We ran r2SCAN meta-GGA on BiGd3O14Pb4 (R-3m, #166) and found that its hole mass (in the ab plane) is 3.9 m_e and its hole mass (along c) is 0.74 m_e.

When MgPbSe3Sn (P3m1, #156) is calculated with PET-OMat-S (machine-learned potential), the formation energy is -0.71 eV per atom.

We ran SevenNet-l3i5 (machine-learned potential) on Co6NiSi2Ti2 (P3m1, #156) and found that its shear modulus (Hill average) is 46.80 GPa, its Young's modulus (Hill average) is 128.6 GPa, its elastic constant C11 is 259.4 GPa, its elastic constant C12 is 174.2 GPa, its elastic constant C13 is 101.2 GPa and its elastic constant C33 is 264.2 GPa.

When YSc2Mg3 (P4/mmm) is calculated with r2SCAN meta-GGA, the site moments (Y) is 0.06 μB.

When a vacant O site (Va_O) in MoO12Se3Y2 (P-1, #2) (Wyckoff site 2i, x = 0.04, y = 0.19, z = 0.39) is calculated with r2SCAN with HSE06 band edges (remark: further charges may be stable), the emission width at 300 K (hole capture at charge 0) is 0.60 eV.

We ran r2SCAN+U on V4Mo2O13 (P1) and found that its nearest neighbours (V–O) is 1.65 Å and its nearest neighbours (Mo–O) is 1.73 Å.

When AgBr8H2Pu (P-1, #2) is calculated with r2SCAN+rVV10 shifted to the HSE06 gap, the refractive index at long wavelengths is 2.33, the electronic permittivity is 5.44, the refractive index at 589 nm is 2.00, the birefringence at long wavelengths is 0.494, the birefringence at 589 nm is 0.658 and the onset of direct absorption at 1 per μm is 1.05 eV.

We ran r2SCAN with spin–orbit coupling on Ag2F8NaSn (P2/m, #10) and found that its orbital moments (spins along b, Ag) is 0.034 μB and its orbital moments (spins along [0.41 0 1], Ag) is 0.042 μB.